Y2Ir4AlSn3 (space group P-4m2) | DFT (r2SCAN) | plasma frequency: 3.72 eV | rms Fermi velocity: 4.10 ×10⁵ m/s | resistivity times mean free path: 16.2 ×10⁻¹⁶ Ω m² | lowest plasma frequency: 2.83 eV | highest plasma frequency: 4.09 eV | resistivity times mean free path along best axis: 14.1 ×10⁻¹⁶ Ω m²
WCo3 (space group P-6m2) | DFT (r2SCAN) | plasma frequency: 4.79 eV | rms Fermi velocity: 3.36 ×10⁵ m/s | resistivity times mean free path: 8.68 ×10⁻¹⁶ Ω m² | lowest plasma frequency: 1.92 eV | highest plasma frequency: 5.71 eV | resistivity times mean free path along best axis: 6.25 ×10⁻¹⁶ Ω m²
IrPPt (space group P21/c) | DFT (r2SCAN) | plasma frequency: 2.51 eV | rms Fermi velocity: 3.74 ×10⁵ m/s | resistivity times mean free path: 31.7 ×10⁻¹⁶ Ω m² | lowest plasma frequency: 2.42 eV | highest plasma frequency: 2.68 eV | resistivity times mean free path along best axis: 27.3 ×10⁻¹⁶ Ω m²
Se6UV2 (space group C2/m) | r2SCAN+rVV10 | plasma frequency: 0.81 eV | rms Fermi velocity: 1.00 ×10⁵ m/s | resistivity times mean free path: 80.3 ×10⁻¹⁶ Ω m² | lowest plasma frequency: 0.15 eV | highest plasma frequency: 1.37 eV | resistivity times mean free path along best axis: 28.5 ×10⁻¹⁶ Ω m²
La7P12Rh17 (space group C2/m) | DFT (r2SCAN) | plasma frequency: 1.63 eV | rms Fermi velocity: 2.07 ×10⁵ m/s | resistivity times mean free path: 41.1 ×10⁻¹⁶ Ω m² | lowest plasma frequency: 1.01 eV | highest plasma frequency: 2.26 eV | resistivity times mean free path along best axis: 22.3 ×10⁻¹⁶ Ω m²
Si6V5W5 (space group Amm2) | DFT (r2SCAN) | plasma frequency: 1.86 eV | rms Fermi velocity: 1.61 ×10⁵ m/s | resistivity times mean free path: 26.5 ×10⁻¹⁶ Ω m² | lowest plasma frequency: 1.65 eV | highest plasma frequency: 2.11 eV | resistivity times mean free path along best axis: 22.2 ×10⁻¹⁶ Ω m²
BaW2P2 (space group I4/mmm) | DFT (r2SCAN) | plasma frequency: 2.93 eV | rms Fermi velocity: 4.00 ×10⁵ m/s | resistivity times mean free path: 24.4 ×10⁻¹⁶ Ω m² | lowest plasma frequency: 1.14 eV | highest plasma frequency: 3.50 eV | resistivity times mean free path along best axis: 17.4 ×10⁻¹⁶ Ω m²
ordered Cu2In0.5Ga0.5 (space group C2/m) | DFT (r2SCAN) | plasma frequency: 7.09 eV | rms Fermi velocity: 9.83 ×10⁵ m/s | resistivity times mean free path: 10.1 ×10⁻¹⁶ Ω m² | lowest plasma frequency: 5.96 eV | highest plasma frequency: 7.62 eV | resistivity times mean free path along best axis: 9.01 ×10⁻¹⁶ Ω m²
CaLa2Pd (space group Cmcm) | DFT (r2SCAN) | plasma frequency: 2.45 eV | rms Fermi velocity: 2.88 ×10⁵ m/s | resistivity times mean free path: 25.6 ×10⁻¹⁶ Ω m² | lowest plasma frequency: 2.04 eV | highest plasma frequency: 2.96 eV | resistivity times mean free path along best axis: 18.8 ×10⁻¹⁶ Ω m²
Mg5Rh6Y (space group Cmmm) | DFT (r2SCAN) | plasma frequency: 5.37 eV | rms Fermi velocity: 6.28 ×10⁵ m/s | resistivity times mean free path: 11.0 ×10⁻¹⁶ Ω m² | lowest plasma frequency: 5.18 eV | highest plasma frequency: 5.60 eV | resistivity times mean free path along best axis: 10.4 ×10⁻¹⁶ Ω m²
Ba8IrPtAu2 (space group P2/m) | DFT (r2SCAN) | plasma frequency: 1.93 eV | rms Fermi velocity: 3.79 ×10⁵ m/s | lowest plasma frequency: 1.76 eV | highest plasma frequency: 2.02 eV
ScZnZr4 (space group P4/mmm) | DFT (r2SCAN) | plasma frequency: 3.30 eV | rms Fermi velocity: 2.98 ×10⁵ m/s | resistivity times mean free path: 14.5 ×10⁻¹⁶ Ω m² | lowest plasma frequency: 2.52 eV | highest plasma frequency: 3.63 eV | resistivity times mean free path along best axis: 12.1 ×10⁻¹⁶ Ω m²